Computed values

According to DFT (LDA), discandium trisulfide (space group R-3m, #166) has a volume of the unit cell (hexagonal axes) of 312.8 Å³ and a number of atoms in the cell of 15.

At the r2SCAN+rVV10 level, AlMn2V (space group Fm-3m, #225) (remark: doubtful) shows a volume of the unit cell of 219.3 Å³ and a number of atoms in the cell of 16.

At the DFT (PBEsol) level, MnIr (space group P4/mmm, #123) shows a volume of the unit cell (Z = 1) of 25.28 Å³ and a volume per atom of 12.64 Å³.

According to hybrid DFT (HSE06), ScNi2BiO6 (space group R3, #146) has a volume of the unit cell (hexagonal axes) of 341.1 Å³ and a number of atoms in the cell of 30.

According to DFT (PBEsol), Bi2O2S (space group I4/mmm) has a volume of the unit cell (Z = 2) of 173.7 Å³.

According to DFT (PBE), B1 carborundum has a volume of the unit cell of 66.65 Å³, a number of formula units Z of 4 and a volume per atom of 8.331 Å³.

At the GAM level, Hg3BeTeS3 (space group R3m, #160) (remark: doubtful: this method may have relaxed the cell to another structure than the given one) shows a volume of the unit cell (hexagonal axes) of 675.0 Å³ and a number of atoms in the cell of 24.

According to PET-OMat-S (machine-learned potential), ZnCo3La4 (space group Pmm2, #25) (remark: doubtful: it relaxed to a cell whose proportions differ from the given one's by over 8%) has a volume of the unit cell (Z = 1) of 189.7 Å³.

At the DFT (r2SCAN) level, Sn2GaCo3 (space group P6/mmm, #191) shows a volume of the unit cell (Z = 1) of 97.62 Å³ and a volume per atom of 16.27 Å³.

According to hybrid DFT (HSE06), PtNi3Rh6Ir4 (space group P1, #1) has a volume of the unit cell (14 atoms) of 184.4 Å³.

At the MS2 level, lanthanum lutetium oxide (space group R-3c, #167) shows a volume of the unit cell (hexagonal axes, 30 atoms) of 439.1 Å³.

According to SevenNet-l3i5 (machine-learned potential), AlGaNP (space group P3m1, #156) has a volume of the unit cell of 123.5 Å³, a number of formula units Z of 2 and a volume per atom of 15.44 Å³.

According to DFT (PBE), Nb2Pd3Se8 (space group Pbam, #55) has a volume of the unit cell (Z = 2) of 630.9 Å³.

At the r2SCAN+rVV10 level, MoV2TiO10 (space group P4/n, #85) shows a volume of the unit cell of 347.8 Å³ and a number of atoms in the cell of 28.

At the PET-OMAD-S (machine-learned potential) level, NbHfSiGe (space group Pmm2, #25) shows a volume of the unit cell of 135.6 Å³ and a number of atoms in the cell of 8.

At the DFT (PBE) level, MoW6 (space group P-1, #2) shows a volume of the unit cell (7 atoms) of 113.0 Å³ and a volume per atom of 16.14 Å³.

According to r2SCAN+U, MnCa3SbF5 (space group P4/nmm, #129) has a volume of the unit cell of 323.8 Å³ and a number of formula units Z of 2.

At the r2SCAN+rVV10 level, Sn6BiTlTe8 (space group Fm-3m, #225) shows a volume of the unit cell of 2071 Å³ and a number of formula units Z of 4.

At the MACE-MPA-0 (machine-learned potential) level, Ga3InCu4O8 (space group C2/m, #12) shows a volume of the unit cell of 391.3 Å³ and a number of formula units Z of 2.

At the rigid-ion Morse (force field) level, ZrAl2BaO6 (space group Imm2, #44) shows a volume of the unit cell of 220.7 Å³, a number of atoms in the cell of 20 and a volume per atom of 11.03 Å³.

According to r2SCAN+U+rVV10, V2O5 (space group P4/n) has a volume of the unit cell of 168.8 Å³, a number of atoms in the cell of 14 and a volume per atom of 12.06 Å³.

According to r2SCAN+rVV10, silicon ditelluride (space group I-42d, #122) has a volume of the unit cell (12 atoms) of 398.2 Å³.

According to DFT (PBE), 2H-BaNiO3 (space group P63/mmc) has a volume of the unit cell (10 atoms) of 136.1 Å³ and a volume per atom of 13.61 Å³.

At the DFT (r2SCAN) level, HfLi2K2Te4 (space group C2/m, #12) shows a volume of the unit cell of 542.2 Å³ and a number of formula units Z of 2.